Sr3Ga2N4 (space group C2/c) / r²SCAN / elastic constant (C44): 66.9 GPa / elastic constant (C55): 57.6 GPa / elastic constant (C66): 61.2 GPa / elastic constant (C15): -20.3 GPa / elastic constant (C25): 12.7 GPa / elastic constant (C35): 16.0 GPa
Sc3SnO (space group P4/mbm, tetragonal) / r²SCAN / interband ε2 (0.5 eV): 55 / interband ε2 (0.75 eV): 39 / interband ε2 (1 eV): 26 / interband ε2 (1.25 eV): 22 / interband ε2 (1.5 eV): 16 / interband ε2 (2 eV): 9.8
Y5Pt2In4 (space group Pbam, orthorhombic), (4 0 1) surface / r²SCAN / surface energy: 1.2 J/m2
LaNi12B6 (space group Cmc21, orthorhombic) / r²SCAN / plasma frequency: 2.31 eV / rms Fermi velocity: 2.19 ×10⁵ m/s / resistivity times mean free path: 22.1 ×10⁻¹⁶ Ω m² / lowest plasma frequency: 1.49 eV / highest plasma frequency: 2.98 eV / resistivity times mean free path along best axis: 14.8 ×10⁻¹⁶ Ω m²
Rb4V3F10 (space group I4/mmm) / HSE06 / sizes of the largest moments within atomic spheres (V): 2.29 μB
aluminum tetraoxycarbide (Al4CO4) (space group Cmc21, orthorhombic), point defect Mg(Al), site 4a at 0 0.06 0, in the growth that favours it most / r²SCAN with HSE06 band edges (remark: further charges may be stable) / formation energy with Fermi level in mid gap: 2.60 eV
Sc3Hf2ZrN6 (space group C2/m, monoclinic) / r²SCAN / volume: 12 Å³/atom
CuSnSbSe3 (space group P21/m, monoclinic), holes / r²SCAN+SOC (remark: The undoped crystal's own electrons and holes change the coefficient by 10 μV/K or more up to 10¹⁹ per cm³ at 600 K and up to 10²⁰ at 900 K, and the second set's often at heavier doping and lower temperature too. Those values, of which some even have their sign reversed, hang on the gap, and on giving electrons and holes the same relaxation time. r2SCAN usually makes a gap too narrow. HSE06 gives these bands a gap of 0.66 eV) / Seebeck coefficient at 300 K (doping 1e+18 per cm³): 512 μV/K / Seebeck coefficient at 300 K (doping 1e+19 per cm³): 316 μV/K / Seebeck coefficient at 300 K (doping 1e+20 per cm³): 134 μV/K / Seebeck coefficient at 300 K (doping 1e+21 per cm³): 35 μV/K